According to DFT (LDA), L12 PtAu₃ has a cell volume of 64.68 Å³ and a number of atoms in the cell of 4.
At the BLYP level, Mn15Si26 [I-42d] shows a unit-cell volume (164 atoms) of 2055 Å³.